Simulation summary

BiIr2O7 (Imma) was studied in r²SCAN+rVV10, where its unit cell volume (Z = 4) equals 494.4 Å³.

Within OFR2, Zn2SnSiO6 (R3) is found to have a volume of the unit cell (hexagonal axes) of 295.8 Å³ and a number of formula units Z of 3.

SnSi5 (Imm2) was studied in GFN1-xTB (tight binding), where its unit-cell volume equals 279.1 Å³ and its number of formula units Z equals 2.

Within PBEsol, Mo2CuNiAl8 (P4/mmm) is found to have a cell volume V of 205.6 Å³ and a number of formula units Z of 1.

Zn2NiGeO5 (Cm) was studied in r2SCAN, where its cell volume V (18 atoms) equals 183.4 Å³.

Au2SnSb (R-3m) was studied in r2SCAN, where its volume of the unit cell (hexagonal axes, Z = 3) equals 276.9 Å³.

Within PBE, Sc2O3 (C2/m) is found to have a volume of the unit cell of 265.1 Å³ and a number of atoms in the cell of 20.

Sr2HgTiV2O10 (P-1) was studied in B3LYP, where its conventional cell volume (Z = 1) equals 234.6 Å³.